Computed values

1. CuIr in P4/nmm, no. 129: GGA-PBEsol minimum optical phonon frequency ω_min at the Γ point (imaginary modes negative) 121.1 cm^-1, average linear CTE at 300 K 8.533 ×10⁻⁶ K⁻¹, mean Gruneisen parameter ⟨γ⟩ (300 K) 1.953, constant-pressure heat capacity (Cp) at 300 K 49.00 J/(mol K), S_298.15 67.18 J/(mol K)
2. InMn2AgTe4 in I-42m, no. 121: r²SCAN+rVV10 constant-volume heat capacity at 50 K 96.0 J/(mol K), constant-volume heat capacity at 100 K 154.4 J/(mol K), constant-volume heat capacity at 200 K 185.6 J/(mol K), constant-volume heat capacity at 298 K 192.8 J/(mol K), constant-volume heat capacity at 600 K 197.6 J/(mol K), constant-volume heat capacity at 1000 K 199.2 J/(mol K)